Calculated properties

Calculations on Fe1 K1 Mn1 Te3 [Cmcm] with DFT (r2SCAN) yield a cell volume (24 atoms) of 724.3 Å³.
Calculations on K3CrF6 [Fm-3m] with r2SCAN+U yield a cell volume (Z = 4) of 663.6 Å³ and a volume per atom of 16.59 Å³.
With DFT (r2SCAN), we obtain for Be1 Te2 Zn1 [I-42d] a cell volume (Z = 4) of 407.4 Å³ and a volume per atom of 25.46 Å³.
With DFT (PBE), we obtain for ordered AlAs0.25P0.75 [Pm] a cell volume (8 atoms) of 177.9 Å³ and a volume per atom of 22.24 Å³.
With MACE-MPA-0 (machine-learned potential), we obtain for Al1 Ga4 La5 [P4/mmm] a cell volume of 268.3 Å³ and a number of formula units Z of 1.
Calculations on Pd2 Sb1 Y1 [P63/mmc] with PET-OMat-S (machine-learned potential) yield a cell volume of 164.3 Å³ and a number of atoms in the cell of 8.
Calculations on Sr1 Te3 [P-421m] with r2SCAN+rVV10 yield a cell volume of 262.0 Å³ and a number of atoms in the cell of 8.
Calculations on ordered InSb0.5P0.5 [P-4m2] with DFT (PBEsol) yield a cell volume of 119.2 Å³, a number of atoms in the cell of 4 and a volume per atom of 29.80 Å³.
With DFT-LDA, we obtain for ZnCdHgSe2Te [Cm] a cell volume (Z = 4) of 660.7 Å³ and a volume per atom of 27.53 Å³.
With MACE-MPA-0 (machine-learned potential), we obtain for Cs2 S3 Te1 Y2 [P3m1] a cell volume (8 atoms) of 254.2 Å³ and a volume per atom of 31.78 Å³.
Calculations on Fe3 Mn1 Ni12 [P4/mmm] with DFT (r2SCAN) yield a cell volume (Z = 1) of 174.9 Å³.
With MEAM (force field), we obtain for Cu1 Ni1 [P-6m2] a cell volume of 22.73 Å³, a number of atoms in the cell of 2 and a volume per atom of 11.36 Å³.
With DFT (PBEsol), we obtain for F5 Li1 [I41/amd] a cell volume of 275.9 Å³, a number of formula units Z of 4 and a volume per atom of 11.50 Å³.
Calculations on Al1 Ga1 In2 O6 [P-6m2] with rVV10 yield a cell volume of 117.7 Å³, a number of formula units Z of 1 and a volume per atom of 11.77 Å³.
With r2SCANh, we obtain for As24 Be1 Mg11 Si12 [P1] a cell volume of 1098 Å³ and a number of formula units Z of 1.
Calculations on akimotoite (MgSiO3) [R-3] with revTPSS yield a cell volume (hexagonal axes) of 266.7 Å³ and a number of formula units Z of 6.